First-principles data

CaAl2Si2-type BaMg2As2 (P-3m1), holes by r²SCAN + spin-orbit coupling → Seebeck coefficient α for a doping density of 1e+18/cm³ at 900 K 682 μV/K, Seebeck coefficient α for a doping density of 1e+19/cm³ at 900 K 487 μV/K, Seebeck coefficient α for a doping density of 1e+20/cm³ at 900 K 296 μV/K, Seebeck coefficient α for a doping density of 1e+21/cm³ at 900 K 142 μV/K
Zn3P2S8 (P-4n2), valence-band holes by HSE06 + spin-orbit coupling → Seebeck coefficient α for a doping density of 1e+18/cm³ at 900 K 715 μV/K, Seebeck coefficient α for a doping density of 1e+19/cm³ at 900 K 517 μV/K, Seebeck coefficient α for a doping density of 1e+20/cm³ at 900 K 323 μV/K, Seebeck coefficient α for a doping density of 1e+21/cm³ at 900 K 151 μV/K
Ag2Sc2ZrS6 (P-31m), electrons as charge carriers by r²SCAN + spin-orbit coupling (remark: The undoped crystal's own electrons and holes change the coefficient by 10 μV/K or more up to 10¹⁸ per cm³ at 900 K, and the second set's often at heavier doping and lower temperature too. Those values hang on the gap, and on giving electrons and holes the same relaxation time. r2SCAN usually makes a gap too narrow. HSE06 gives these bands a gap of 1.69 eV) → Seebeck coefficient α for a doping density of 1e+18/cm³ at 900 K -568 μV/K, Seebeck coefficient α for a doping density of 1e+19/cm³ at 900 K -508 μV/K, Seebeck coefficient α for a doping density of 1e+20/cm³ at 900 K -314 μV/K, Seebeck coefficient α for a doping density of 1e+21/cm³ at 900 K -139 μV/K
Mg2TeS (I-42d), electrons as charge carriers by r²SCAN + spin-orbit coupling → Seebeck coefficient α for a doping density of 1e+18/cm³ at 900 K -608 μV/K, Seebeck coefficient α for a doping density of 1e+19/cm³ at 900 K -412 μV/K, Seebeck coefficient α for a doping density of 1e+20/cm³ at 900 K -228 μV/K, Seebeck coefficient α for a doping density of 1e+21/cm³ at 900 K -79 μV/K
full-Heusler Fe2NbAl, electrons as charge carriers by r²SCAN + spin-orbit coupling (remark: The undoped crystal's own electrons and holes change the coefficient by 10 μV/K or more up to 10¹⁹ per cm³ at 600 K and up to 10²⁰ at 900 K, and the second set's often at heavier doping and lower temperature too. Those values, of which some even have their sign reversed, hang on the gap, and on giving electrons and holes the same relaxation time) → Seebeck coefficient α for a doping density of 1e+18/cm³ at 900 K 88 μV/K, Seebeck coefficient α for a doping density of 1e+19/cm³ at 900 K -51 μV/K, Seebeck coefficient α for a doping density of 1e+20/cm³ at 900 K -402 μV/K, Seebeck coefficient α for a doping density of 1e+21/cm³ at 900 K -256 μV/K
rock-salt CaS (Fm-3m), electrons by r²SCAN + spin-orbit coupling → Seebeck coefficient α for a doping density of 1e+18/cm³ at 900 K -646 μV/K, Seebeck coefficient α for a doping density of 1e+19/cm³ at 900 K -448 μV/K, Seebeck coefficient α for a doping density of 1e+20/cm³ at 900 K -254 μV/K, Seebeck coefficient α for a doping density of 1e+21/cm³ at 900 K -94 μV/K
Al2CO (R-3m), valence-band holes by r²SCAN + spin-orbit coupling (remark: The undoped crystal's own electrons and holes change the coefficient by 10 μV/K or more up to 10¹⁸ per cm³ at 900 K, and the second set's often at heavier doping and lower temperature too. Those values hang on the gap, and on giving electrons and holes the same relaxation time. r2SCAN usually makes a gap too narrow. HSE06 gives these bands a gap of 1.76 eV) → Seebeck coefficient α for a doping density of 1e+18/cm³ at 900 K 695 μV/K, Seebeck coefficient α for a doping density of 1e+19/cm³ at 900 K 507 μV/K, Seebeck coefficient α for a doping density of 1e+20/cm³ at 900 K 308 μV/K, Seebeck coefficient α for a doping density of 1e+21/cm³ at 900 K 114 μV/K
Sn3GeTe4 (R3m), electrons as charge carriers by r²SCAN + spin-orbit coupling (remark: The undoped crystal's own electrons and holes change the coefficient by 10 μV/K or more up to 10¹⁸ per cm³ at 300 K, up to 10¹⁹ at 600 K and up to 10²⁰ at 900 K, and the second set's often at heavier doping and lower temperature too. Those values, of which some even have their sign reversed, hang on the gap, and on giving electrons and holes the same relaxation time. r2SCAN usually makes a gap too narrow. HSE06 gives these bands a gap of 0.17 eV) → Seebeck coefficient α for a doping density of 1e+18/cm³ at 900 K 96 μV/K, Seebeck coefficient α for a doping density of 1e+19/cm³ at 900 K 7 μV/K, Seebeck coefficient α for a doping density of 1e+20/cm³ at 900 K -222 μV/K, Seebeck coefficient α for a doping density of 1e+21/cm³ at 900 K -147 μV/K